DFT results

Formula  Symmetry  System  Functional  Remark  Result
ScIn3S6  P21/m  -  r2SCAN  -  calculated minimum direct band gap 1.84 eV
In5ZrY4  #123  -  r2SCAN  -  free-carrier plasma frequency 3.70 eV; Fermi velocity v_F (rms) 4.61 ×10⁵ m/s; interconnect figure of merit ρλ 19.2 ×10⁻¹⁶ Ω m²; minimum unscreened plasma frequency 2.32 eV; largest intraband plasma frequency 4.23 eV; ρλ along the most favorable axis 14.6 ×10⁻¹⁶ Ω m²
InGa2Al2Sb5  Imm2  -  PET-OMAD-S (machine-learned potential)  -  K_0 48 GPa
C5H3CuIN3S  P21/c  -  r2SCAN+rVV10  -  K_0 15 GPa
Ir31V  #221  spin-restricted  r2SCAN  -  E_f -0.1 eV/atom
Mg17CaBa  #160  -  r2SCAN  -  ħω_p 3.6 eV; r.m.s. band velocity at the Fermi level 0.50 ×10⁶ m/s; Allen–Dynes logarithmically averaged phonon energy 17 meV; Allen–Dynes root-mean-square phonon frequency ω_2 20 meV; EPC constant λ × second moment of the phonon energy ⟨ω²⟩ 130 meV²; phonon energy at 50% of the integrated e-ph coupling strength λ 19 meV
Sc2Se3  #12  at a temperature of 600 K  r2SCAN  -  median free path of the heat carriers 17 nm; median phonon group velocity (heat-carrying modes) 2.4 km s⁻¹; median phonon lifetime (heat-carrying modes) 6.6 ps
VSe  #194  uniaxially strained by -1% along [0001]  HSE06  not the ground state; doubtful  calculated electronic band gap 1.1 eV
BiSrBaSbO6  #8  -  PBEsol  without LO-TO splitting  ω_max(Γ) 651 cm⁻¹
Rb2SrRu2O7  I4/mmm  -  HSE06  -  calculated electronic band gap 1.8 eV
anatase-type ZrO2  -  -  r2SCAN  -  electric field gradient (EFG) V_zz at zirconium nuclei 2.34 ×10²¹ V/m²; zirconium electric field gradient (EFG) asymmetry parameter 0.00; Zr quadrupolar coupling constant C_Q (absolute value) 9.96 MHz; highest pure quadrupole resonance frequency of zirconium 2.99 MHz; electric field gradient (EFG) V_zz at oxygen nuclei 0.40 ×10²¹ V/m²; oxygen electric field gradient (EFG) asymmetry parameter 0.82
OsLi2Br6  #162  Mössbauer signal from 189Os nuclei  r2SCAN+rVV10  -  Os Mössbauer isomer shift with respect to the ¹⁸⁹Ir source 1.15 mm/s
I-Cu2MoS4  I-42m  -  r2SCAN, static, by perturbation theory  -  static SHG d_max (parallel polarizations) 45.87 pm/V; powder average of the second-order non-linear coefficient d at zero frequency 33.57 pm/V
ScRbTe2  #166  -  r2SCAN+rVV10  -  E_f -1.5 eV/atom
Ru2O3  #15  -  SevenNet-l3i5 (machine-learned potential)  -  E_f -0.8 eV/atom
GaMnNb  #194  -  LDA  -  ν (Hill average) 0.321; v_L (polycrystal) 5.713 km s⁻¹; aggregate shear-wave velocity V_S 2.936 km s⁻¹; Debye temperature from elastic constants 407.5 K
CuS  #186  -  r2SCAN  -  λ at the reflectance dip 490 nm; reflectance R(λ_dip) 10 %
NpCe2Cs2S6  #12  -  r2SCAN+rVV10  -  net magnetization 0.5 μ_B/atom
Cs2CaCdAs2  P-4m2  -  r2SCAN+rVV10  -  m* of holes parallel to the (001) plane 0.95 m_0; hole eff. mass (c direction) 3.5 m_0
NpCaNa2Br8  #10  -  r2SCAN+rVV10  -  magnetisation μ_0M 0.091 T
AuYO2  #166  -  r2SCAN  -  net magnetization 0.0 μ_B/atom
amorphous N46Si46H8 at 2.984 g/cm³  -  -  r2SCAN+rVV10  a learned potential made the glass  high-frequency relative permittivity (ε_∞) 5.76; total static dielectric constant 10.6
Li2TlAsS4  I-42m  (100) surface, 16.5 Å film  r2SCAN  -  specific surface energy 0.3 J m-2
MgTl2CsCl5  #71  -  r2SCAN+rVV10  -  E_f -1.8 eV/atom
TiNBr/SnS van der Waals heterostructure  -  -  r2SCAN+rVV10 with HSE06 band edges  unreliable, as it has next to no gap  conduction band offset (TiNBr relative to SnS) -1.615 eV
Ga2Ir2CoMn2V  #115  -  r2SCAN+SOC  -  gallium orbital moment m_orb for S ∥ c 0.003 μB; orbital moment μ_L of V with magnetisation parallel to [110] 0.017 μB
PtRhLaSb2  #129  -  r2SCAN  -  magnitude of the Rh spin magnetic moment with spin-orbit coupling 0.45 μB
Pd5V  #65  -  r2SCAN  -  vanadium 3d density of states at the Fermi energy per eV per vanadium atom 1.82; palladium 4d density of states at the Fermi energy per eV per palladium atom 0.77
CoCN2  P63/mmc  -  r2SCAN  -  Co-projected mean phonon frequency 187 cm⁻¹; C-projected mean phonon frequency 854 cm⁻¹; N-projected mean phonon frequency 583 cm⁻¹
IrNi2Co  #10  -  r2SCAN  -  reflectivity at 450 nm 67 %; reflectivity at 550 nm 66 %; reflectivity at 633 nm 69 %; reflectivity at 650 nm 69 %
ZnPdIrHf  #119  -  r2SCAN  -  D(E_F) with spin-orbit interaction 0.27 per eV per atom
BiPt8Sr3  #160  -  r2SCAN  -  average Bader charge of Sr 1.39 e; average Bader charge of Pt -0.59 e; average Bader charge of Bi 0.57 e